Computed values

## RhCu3 (space group Pm-3m)
r²SCAN results
N(E_F): 0.72 per eV per atom

## Ca3PtSn3 (space group C2/m)
r²SCAN results
N(E_F): 0.29 per eV per atom

## Ta2NiSe7 (space group C2/m)
r2SCAN+rVV10 results
N(E_F): 0.12 per eV per atom

## ordered AgGa1.5Al1.5 (space group C2/m)
r²SCAN results
N(E_F): 0.32 per eV per atom

## Ti4Pd5Ag (space group P4/mmm)
r²SCAN results
N(E_F): 0.83 per eV per atom

## CaAg3Al2 (space group Cmmm)
r²SCAN results
N(E_F): 0.32 per eV per atom

## LaIrSn2 (space group Cmcm)
r²SCAN results
N(E_F): 0.32 per eV per atom

## Ag3MoBr6Cl2 (space group C2/m)
r2SCAN+U+rVV10 results
N(E_F): 0.68 per eV per atom

## Fe2NiB (space group I-4)
r²SCAN results
N(E_F): 0.60 per eV per atom

## FePd3Au (space group C2/c)
r²SCAN results
N(E_F): 0.58 per eV per atom

## TaCr3Al2C2 (space group P3m1)
r²SCAN results
N(E_F): 0.51 per eV per atom

## Ta2NbWB4 (space group Amm2)
r²SCAN results
N(E_F): 0.27 per eV per atom